| compound | space group | system | method | remark | magnetic moment [μ_B/atom] |
|---|---|---|---|---|---|
| K2Bi2US6 | C2/m | - | r2SCAN+rVV10 | - | 0.00 |
| Li3BaHoO4 | Pnma | - | r2SCAN | 4f moments left out | 0.00 |
| La2Mn2Zn15 | R-3m, no. 166 | - | r2SCAN | - | 0.00 |
| Ba4Bi2O | I4mm | - | r2SCAN+rVV10 | - | 0.00 |
| Co5Pt4(110) surface | I4/mmm, no. 139 | d_slab = 11.1 Å | r2SCAN | - | 1.31 |
| Hg4TeSe3 | Pmm2 | - | HSE06+D3 | - | 0.00 |
| Ni5Pt7 | Pmmm | - | r2SCAN | - | 0.53 |
| EuRuGa | P4/nmm, no. 129 | - | r2SCAN | - | 2.31 |
| A15 Cr3Ir | - | - | r2SCAN | - | 0.00 |
| Y5CS4 | I4/m, no. 87 | - | PBEsol | - | 0.00 |
| orthorhombic dicalcium stannide | - | - | r2SCAN | - | 0.00 |
| SrHfCoAs2 | I-4m2, no. 119 | - | vdW-DF2 | - | 0.20 |
| KCuScTe3 | Cmcm, no. 63 | - | r2SCAN | - | 0.00 |
| CrTe2I | C2/m, no. 12 | ultrathin sheet, 2-layer stack | HISS | - | 0.75 |
| Nb4Co2C | Fd-3m, no. 227 | - | r2SCAN | - | 0.51 |
| LiTi3Pt2O | Fd-3m, no. 227 | - | r2SCAN | - | 0.00 |
| NaScPaSe4 | Imma, no. 74 | - | r2SCAN+rVV10 | - | 0.00 |
| Co7Al | Fm-3m | -1.5% uniaxial strain along [001] | LDA | - | 1.16 |
| Mo2O5 (dimolybdenum pentoxide) | Pmmn, no. 59 | - | r2SCAN+U | - | 0.00 |
| Rb2CdOF2 | Immm, no. 71 | - | r2SCAN | - | 0.00 |
| TiCo2Pt | P4/mmm, no. 123 | (001) in-plane biaxial strain of -2.25%, no out-of-plane cell relaxation | WC | - | 0.42 |
| MnB2GeO6 | R-3 | spins alternating (0001) planes | HSE06 | - | 0.00 |
| Ti2VCu | P4/mmm, no. 123 | - | r2SCAN | - | 0.23 |
| Co8Ni3 | C2/m, no. 12 | - | SOGGA | - | 1.38 |